According to r2SCAN+rVV10, NbBaTlSe₄ (space group P2₁/m) has a unit cell volume of 451.2 Å³ and a number of atoms in the cell of 14. According to MACE-MPA-0 (machine-learned potential), ScZnAgSe₃ (space group Cm) has a unit cell volume of 320.8 Å³ and a number of atoms in the cell of 12. According to PET-OMAD-S (machine-learned potential), CdGeN₂ (space group R3m) has a unit cell volume (hexagonal axes) of 161.0 Å³ and a number of atoms in the cell of 12. According to r2SCAN+rVV10, Zn₄HgTe₅ (space group Cmc2₁) has a unit cell volume of 1173 Å³ and a number of atoms in the cell of 40. According to r²SCAN, AgLiKPS₄ (space group I4̄) has a unit cell volume (16 atoms) of 352.2 Å³ and a volume per atom of 22.01 Å³. According to PBEsol+D3(BJ), SrIn2S4 (space group I422) has a unit cell volume (14 atoms) of 338.6 Å³. According to r²SCAN, Sr₃TeO₆ (space group P2₁/c) has a unit cell volume of 298.0 Å³ and a number of atoms in the cell of 20. According to PET-OMAD-S (machine-learned potential), NbSiC₂ (space group P6₃mc) has a unit cell volume of 97.71 Å³ and a number of atoms in the cell of 8.